Computed values

The (101) surface of orthorhombic Sb2Se3 (Pnma) (ending in Se over Se, from the bulk band edges) was studied in HSE, where its conduction band minimum below the vacuum level equals 4.5 eV. In experiments on Sb2Se3 (Pnma), the surface electron affinity is 4.15 eV. Within HSE, a (101)-oriented ordered Sr0.5Ca0.5MoO4 surface (I-4m2, tetragonal) (outermost layer Sr, subsurface 2 O, from the bulk band edges) is found to have a conduction band minimum below the vacuum level of 1.5 eV.